At the DFT (r2SCAN) level, NaAg₃HfTe₄ in #215 shows a unit-cell volume (Z = 1) of 292.8 Å³.

At the DFT (r2SCAN) level, GaCmTeO₆ in #163 shows a unit-cell volume of 231.8 Å³, a number of atoms in the cell of 18 and a volume per atom of 12.88 Å³.

At the PET-OMat-S (machine-learned potential) level, Rb₂Cu₂Mn₂TeS₃ in #5 (remark: not the ground state) shows a unit-cell volume of 487.6 Å³ and a number of formula units Z of 2.

At the r2SCAN+rVV10 level, NH₄Ga(NH₃)F₄ in #12 shows a unit-cell volume (56 atoms) of 437.4 Å³.